compound & space group & system & method & remark & maximum S²σ/τ at 300 K [×10¹⁰ W/(m K² s)] & maximum S²σ/τ at 600 K [×10¹⁰ W/(m K² s)] & maximum S²σ/τ at 900 K [×10¹⁰ W/(m K² s)] \\
\hline
BiPdLa & F-43m, cubic & p-type transport & r²SCAN + SOC & The undoped crystal's own electrons and holes change the coefficient by 10 μV/K or more up to 10¹⁸ per cm³ at 300 K, up to 10¹⁹ at 600 K and up to 10²⁰ at 900 K, and the second set's often at heavier doping and lower temperature too. Those values, of which some even have their sign reversed, hang on the gap, and on giving electrons and holes the same relaxation time. HSE06 gives these bands a gap of 0.24 eV & 3.7 & 9.2 & 16 \\
MgCa$_{4}$Se$_{5}$ & R-3m, rhombohedral & p-type transport & r²SCAN + SOC & - & 4.7 & 10 & 18 \\
Ca$_{4}$P$_{2}$Te & I-42d, tetragonal & p-type transport & HSE06 + SOC & - & 4.6 & 14 & 24 \\
LaY3Sc4O12 & Pm & holes & HSE06 + SOC & - & 8.2 & 16 & 19 \\